DFT results

TaVO5 (Cmcm) | HSE06 hybrid DFT | calculated band-gap energy 3.68 eV